| Formula | Space group | System | Method | Remark | Result |
|---|---|---|---|---|---|
| a-ZrO₂/GaRe interface | - | - | r²SCAN with HSE06 band edges | a learned potential made the glass; doubtful | Schottky barrier height for holes 3.973 eV |
| BiYZr | P4/nmm | - | r²SCAN+rVV10 | - | Re(ε) at 633 nm 4.6; absorptive part ε2 of the complex permittivity for 633 nm light 11 |
| Mg₂O₇Ta₂ | P-1 | temp. 300 K | DFT-r2SCAN | - | percentage ratio of third-order to harmonic forces under classical thermal sampling 14; four-phonon share of heat-carrying phonon scattering in per cent 8; percentage of lattice thermal conductivity from wave-like tunnelling 12 |
| wurtzite cadmium selenide | P6₃mc | +2% biaxial strain parallel to (10-10) | Stillinger-Weber (force field) | - | lowest optical-branch frequency at the BZ center (negative for an imaginary mode) 72.15 cm⁻¹ |
| HfZrO₄ (HZO) | Pc | defect pair of a zirconium-site vacancy and a tantalum-on-hafnium substitution (V(Zr)–Ta(Hf)), ordered alloy | DFT-r2SCAN | the host may rearrange around Ta_Hf–v_Zr(0); Ta_Hf–v_Zr can rearrange into a lower defect | transition level ε(0/-1) measured from the VBM 0.92 eV |
| K₂O₆TiU | Fm-3m | - | DFT-r2SCAN | - | average atomic basin volume of potassium from Bader analysis 16.2 Å3; average atomic basin volume of uranium from Bader analysis 13.9 Å3; average atomic basin volume of titanium from Bader analysis 7.0 Å3; average atomic basin volume of oxygen from Bader analysis 13.5 Å3 |
| At₂Mn | C2/m | - | DFT (LDA) | - | maximum local spin moment 4.716 μ_B |
| Fe₃MnNi₃Pt | Imm2 | - | DFT-PBEsol | - | longitudinal sound velocity vl (polycrystalline) 5.467 km/s; vt (polycrystal) 3.040 km/s; Debye temperature derived from elastic moduli 446.8 K |
| Al₃MgNi | P2₁/m | - | DFT-r2SCAN | - | small-sphere absorption in water over the 400–700 nm range 11 μm²/μm³; small-sphere absorption in water over the 700–1350 nm range 3.7 μm²/μm³ |
| FeH₆N₂O₄P | P2₁/c | - | r²SCAN+U | - | net magnetization 0.00 μB per atom |
| In₁₄SbSn | Amm2 | - | DFT-r2SCAN | - | formation energy per atom 0.01 eV/atom |
| W(110) on ZrO2(001) (tetragonal zirconia structure) | - | - | r²SCAN+rVV10 | this method failed a lab check: a work of adhesion's change between two substrates | W_sep 2.13 J m⁻²; min(W_sep, 2γ_metal) 2.13 J m⁻²; contact angle θ 117 degrees |
| CaFe₂NpO₆ | P1 | - | r²SCAN+U | - | volume per atom 12.8 A^3/atom |
| C₂Hf₃In₂Zr | P-3m1 | ordering with P-3m1 symmetry, 17% of pairs unlike | DFT-PBEsol | - | density of electronic states g(E) within roughly 0.4 eV on either side of the Fermi level 0.303 states/eV per atom; energy relative to the ordered P3m1 structure 0.030 meV/atom |
| Ni2GeSe3 | Imm2 | - | DFT-HSE06 | - | size of the largest magnetic moment inside any nickel atomic sphere 0.91 μ_B |
| Ba2In2Bi2P | C2/m | - | r²SCAN+rVV10 | - | interband contribution to ε2 at 3 eV 12; interband contribution to ε2 at 5 eV 6.4 |
| ScTiAu4Al2 | P4/mmm | - | DFT-r2SCAN | - | bulk modulus K 142 GPa |
| Ta3Nb4 | I4/mmm | -0.8% biaxial strain in the (001) plane | PET-OMAD-S (machine-learned potential) | - | volume per atom 17.5 A^3/atom |
| Ca₄Ir₂Zn₃ | C2/m | - | DFT-r2SCAN | - | small-sphere absorption in water over the 400–700 nm range 25 μm²/μm³; small-sphere absorption in water over the 700–1350 nm range 6.6 μm²/μm³ |
| C₄Er₂Fe | Ibam | - | DFT-r2SCAN | - | number of 5d electrons per erbium atom in filled states 1.9; Er 5d-band center vs. EF (occupied states) -3.96 eV; number of 3d electrons per iron atom in filled states 6.8; Fe 3d-band center vs. EF (occupied states) -2.16 eV; number of 2p electrons per carbon atom in filled states 3.2; C 2p-band center vs. EF (occupied states) -4.84 eV |
| GaVO₄ (gallium vanadate) | Cmcm | electrons | r²SCAN + SOC | - | (PF/τ)_max (300 K) 27 ×10¹⁰ W/(m K² s); (PF/τ)_max (600 K) 32 ×10¹⁰ W/(m K² s); (PF/τ)_max (900 K) 29 ×10¹⁰ W/(m K² s) |
| tetragonal ZnGa₂Te₄(100) with an orthorhombic PtGeSe(010) overlayer | - | - | r²SCAN+rVV10 with HSE06 band edges | - | valence band offset ΔEv (positive if lower in ZnGa₂Te₄) 0.414 eV; conduction band offset ΔEc (positive if lower in ZnGa₂Te₄) -0.227 eV |
| FNa₅O₁₆Si₄Tb₄ | I-4 | - | DFT-r2SCAN | signs depend on the cell's orientation | Pockels tensor component r63 (electronic part) 0.01 pm/V; Pockels tensor component r41 (electronic part) 0.01 pm/V; Pockels tensor component r51 (electronic part) 0.06 pm/V |
| SrCuInS3 | P21/m | Cu vacancy, in the growth that favours it most | r²SCAN with HSE06 band edges | further charges may be stable | formation energy with the Fermi level at midgap -0.22 eV |